[SCAN+rVV10] W2VSi2C5 in P3m1: unit-cell volume = 114.5 Å³, number of formula units Z = 1, volume per atom = 11.45 Å³
[HSE] La7YO12 in Pm: cell volume = 308.5 Å³, number of formula units Z = 1, volume per atom = 15.42 Å³
[GGA-PBEsol] BaErB2O6 in R-3: unit-cell volume (hexagonal axes) = 408.7 Å³, number of atoms in the cell = 30
[PET-OMAD-S (machine-learned potential)] PbZrN2 in R-3m: volume of the unit cell (hexagonal axes, 12 atoms) = 174.1 Å³
[r²SCAN] B20 rhenium monosilicide: volume of the unit cell = 108.4 Å³, number of atoms in the cell = 8
[BLYP] 2H-gallium phosphide: unit cell volume (Z = 2) = 87.75 Å³
[PET-OMat-S (machine-learned potential)] chalcopyrite copper indium sulfide: cell volume = 347.6 Å³, number of formula units Z = 4
[HISS] Ta2Nb3Ti2 in R-3m: cell volume V (hexagonal axes) = 371.9 Å³, number of formula units Z = 3
[r²SCAN] ordered MoGe0.25Sn0.75 in P-43m: unit cell volume (8 atoms) = 229.0 Å³, volume per atom = 28.63 Å³
[r²SCAN+rVV10] Ge2SSeTe2 in P3m1: unit-cell volume (6 atoms) = 148.0 Å³
[PBE+D3(BJ)] cubic strontium fluoride in Fm-3m: unit cell volume (12 atoms) = 196.0 Å³
[MACE-MPA-0 (machine-learned potential)] Ta3Ru2Rh2Co5 in Pmm2: unit-cell volume (Z = 1) = 161.2 Å³
[r²SCAN] CuAgHgSnSe4 in I-4: unit cell volume = 421.6 Å³, number of atoms in the cell = 16
[GGA-PBE] Co2Ni3Cu in Cm: unit-cell volume = 132.9 Å³, number of formula units Z = 2
[r²SCAN] Sm3ReO7 in Amm2: unit cell volume (44 atoms) = 603.2 Å³
[MS2] ordered In0.375Ga0.625Sb in I-4m2: unit-cell volume (32 atoms) = 981.5 Å³